Mg3CrRu2 (I-4m2) by r2SCAN => cell volume (48 atoms) 808.3 Å³